MACE-MPA-0 (machine-learned potential) predicts that hexagonal FeBC [P6_3mc] (remark: doubtful: it relaxed to a cell whose proportions differ from the given one's by over 8%) has a cell volume (6 atoms) of 41.85 Å³.

r2SCAN+rVV10 predicts that hexagonal Ba3NiCu [P-6m2] has a cell volume (Z = 1) of 193.4 Å³.

rev-vdW-DF2 gives tetragonal Ta3Nb3CN5 [P4mm] a cell volume (12 atoms) of 130.8 Å³.

PET-MAD-S 1.6 (machine-learned potential) predicts that monoclinic BaLaH5 [C2/c] has a cell volume of 445.2 Å³ and a number of formula units Z of 4.

r2SCAN+U predicts that triclinic Fe5NbO10 [P-1] has a cell volume of 172.2 Å³, a number of atoms in the cell of 16 and a volume per atom of 10.76 Å³.

PBE+D3(BJ) predicts that monoclinic YTaSe2S4 [Pm] has a cell volume of 170.0 Å³ and a number of atoms in the cell of 8.

DFT-HSE06 gives quartz-type BAsO4 [P3_121] a cell volume (Z = 3) of 188.8 Å³.

MACE-MPA-0 (machine-learned potential) predicts that trigonal Ti2N2Te [P-3m1] has a cell volume of 72.23 Å³ and a number of atoms in the cell of 5.

DFT-PBEsol predicts that orthorhombic LiCaN [Pnma] has a cell volume of 167.0 Å³ and a number of atoms in the cell of 12.

DFT-r2SCAN predicts that orthorhombic W2Nb3 [Fmmm] has a cell volume (20 atoms) of 340.8 Å³ and a volume per atom of 17.04 Å³.

MACE-MPA-0 (machine-learned potential) predicts that orthorhombic MgNiIn [Pnma] has a cell volume of 235.3 Å³, a number of formula units Z of 4 and a volume per atom of 19.61 Å³.

DFT-r2SCAN predicts that hexagonal NbIrIn [P-62m] has a cell volume of 154.9 Å³ and a number of atoms in the cell of 9.

DFT-PBE gives orthorhombic Ta3W4Al [Imm2] a cell volume (Z = 4) of 536.3 Å³.

MACE-MPA-0 (machine-learned potential) gives ZnSnN2 [P3m1] a cell volume (4 atoms) of 56.17 Å³.

DFT-r2SCAN gives tetragonal BiCu3Se4 [I-42m] a cell volume of 373.1 Å³, a number of formula units Z of 2 and a volume per atom of 23.32 Å³.

r2SCAN+rVV10 predicts that tetragonal Y3PtNi2 [P4/mmm] has a cell volume (6 atoms) of 117.6 Å³.

DFT-r2SCAN gives monoclinic LiGaW2O8 [P2/c] a cell volume (24 atoms) of 257.3 Å³ and a volume per atom of 10.72 Å³.

r2SCAN+rVV10 predicts that tetragonal Ag3TaS4 [I-42m] has a cell volume (Z = 2) of 369.8 Å³ and a volume per atom of 23.11 Å³.

DFT-r2SCAN predicts that trigonal K2PtC2 [P-3m1] has a cell volume of 118.6 Å³ and a number of formula units Z of 1.

DFT-r2SCAN gives tetragonal LiGd4Pd2Sb [I4/mcm] a cell volume (Z = 4) of 800.3 Å³.

DFT-PBEsol predicts that orthorhombic ZrAu2In [Pmmm] has a cell volume (4 atoms) of 77.03 Å³.

DFT-r2SCAN gives Zr3O [R-3c] a cell volume (hexagonal axes) of 431.8 Å³ and a number of formula units Z of 6.

DFT-PBEsol gives WO2 [I41/amd] a cell volume (Z = 4) of 128.4 Å³.

PET-OMat-S (machine-learned potential) predicts that monoclinic ordered Ga0.75Al0.25Sb [Pm] has a cell volume (8 atoms) of 240.8 Å³.